{"compound": "K4Au4SeS7", "space_group": "Imm2", "method": "DFT (PBEsol)", "unit cell volume [Å³]": 786.7, "number of formula units Z": 2, "volume per atom [Å³]": 24.58}
{"compound": "rock-salt VC", "space_group": "Fm-3m", "method": "DFT (PBE)", "unit cell volume (8 atoms) [Å³]": 72.14, "volume per atom [Å³]": 9.017}